Mg8PtGe2 (C2/m) | DFT (r2SCAN) (remark: metallic, and in good metals electrons carry most of the heat) | bulk over shear modulus: 2.12 | longitudinal sound speed: 4.68 km/s | transverse sound speed: 2.52 km/s | mean sound speed: 2.81 km/s | Debye temperature: 310 K | minimum lattice thermal conductivity: 0.74 W/(m K)
monoclinic SrPd<sub>2</sub>S<sub>4</sub> (P2<sub>1</sub>/m, no. 11) | DFT (r2SCAN) | bulk over shear modulus: 2.90 | longitudinal sound speed: 4.12 km/s | transverse sound speed: 2.00 km/s | mean sound speed: 2.25 km/s | Debye temperature: 242 K | minimum lattice thermal conductivity: 0.59 W/(m K)
tetragonal YMnB (P4/nmm, no. 129) | r²SCAN+rVV10 (remark: metallic, and in good metals electrons carry most of the heat) | bulk over shear modulus: 1.46 | longitudinal sound speed: 5.43 km/s | transverse sound speed: 3.25 km/s | mean sound speed: 3.60 km/s | Debye temperature: 420 K | minimum lattice thermal conductivity: 1.0 W/(m K)
tetragonal Ti<sub>5</sub>SnSi<sub>2</sub> (I4/mcm, no. 140) | DFT (r2SCAN) (remark: metallic, and in good metals electrons carry most of the heat) | bulk over shear modulus: 1.69 | longitudinal sound speed: 6.57 km/s | transverse sound speed: 3.78 km/s | mean sound speed: 4.20 km/s | Debye temperature: 490 K | minimum lattice thermal conductivity: 1.2 W/(m K)